DFT results

SnTe2 in P63mc / rev-vdW-DF2 / unit cell volume (6 atoms): 188.5 Å³
LuPb2AsO6 in P4/mmm / DFT-PBEsol / unit cell volume: 133.7 Å³ / number of atoms in the cell: 10 / volume per atom: 13.37 Å³
YbNaSe2 in P6_3/mmc / DFT-PBEsol / cell volume V (8 atoms): 195.6 Å³
RhTa4Si in P4/mcc / DFT-r2SCAN / volume of the conventional unit cell (Z = 2): 199.2 Å³ / volume per atom: 16.60 Å³
NbAgS2 in P6_3/mmc / r²SCAN+rVV10 / conventional cell volume (8 atoms): 151.0 Å³ / volume per atom: 18.87 Å³
MoNb2CN2 in P-6m2 / DFT-PBEsol / unit cell volume: 63.31 Å³ / number of formula units Z: 1
AgAu2Pb in Cmc21 / DFT-HSE06 / unit cell volume (16 atoms): 336.2 Å³ / volume per atom: 21.01 Å³
CdEr2S4 spinel / DFT-HSE06 / unit cell volume (56 atoms): 1393 Å³
cobalt phosphosulfide in Pmn2_1 / PET-OMat-S (machine-learned potential) / volume of the unit cell (6 atoms): 81.58 Å³
Sn4Au5AgSb4 in P-1 / DFT-PBEsol / volume of the unit cell (Z = 1): 333.5 Å³
AlAu in Pm-3m / EAM (force field) / unit cell volume (2 atoms): 35.10 Å³
ZnMg3SrO5 in Cm / MACE-MPA-0 (machine-learned potential) / unit-cell volume (Z = 2): 232.9 Å³